Computed values

## F8K6Mn in Fm-3m
r2SCAN+U results
me*: 0.63 m₀

## rankinite (tricalcium disilicate), substitutional nitrogen impurity at the oxygen site
r2SCAN, against HSE06's band edges results
defect donor level below the conduction band edge: 5.52 eV
defect emission peak energy: 2.74 eV
defect capture barrier Eb (classical): 1.43 eV